Simulation summary

| Crystal | Symmetry | Method | Result |
|---|---|---|---|
| RaNaF$_{3}$ | No. 127 | r2SCAN+rVV10 | volume of the unit cell 156.0 Å³; number of atoms in the cell 10; volume per atom 15.60 Å³ |
| Ta10AlZn | C2/m | GGA-PBEsol | volume of the unit cell 412.1 Å³; number of atoms in the cell 24; volume per atom 17.17 Å³ |
| EuGe2-type CaSi$_{2}$ | - | MACE-MPA-0 (machine-learned potential) | volume of the unit cell (Z = 1) 63.47 Å³; volume per atom 21.16 Å³ |
| Ti2V2NiZn | I-4m2 | BEEF-vdW | volume of the unit cell (Z = 4) 345.8 Å³ |
| Al$_{2}$Pt$_{2}$VTa | No. 115 | r²SCAN | volume of the unit cell 105.3 Å³; number of atoms in the cell 6 |
| Sn$_{2}$CaO$_{3}$ | No. 62 | r2SCAN+rVV10 | volume of the unit cell 429.8 Å³; number of atoms in the cell 24 |
| NbTaAsP | No. 44 | GGA-PBE | volume of the unit cell 134.4 Å³; number of formula units Z 2; volume per atom 16.81 Å³ |
| Au$_{3}$Ta | No. 139 | SCAN | volume of the unit cell (8 atoms) 134.2 Å³ |
| α-CsCl | - | PET-OMAD-S (machine-learned potential) | volume of the unit cell (Z = 1) 67.09 Å³; volume per atom 33.54 Å³ |
| Sc2Ir3Ga | P63/mmc | r²SCAN | volume of the unit cell (12 atoms) 196.4 Å³ |
| AlLi$_{2}$Br$_{5}$ | No. 58 | r2SCAN+rVV10 | volume of the unit cell 943.0 Å³; number of atoms in the cell 32; volume per atom 29.47 Å³ |
| LiTi$_{2}$ | No. 139 | r²SCAN | volume of the unit cell (Z = 2) 111.0 Å³ |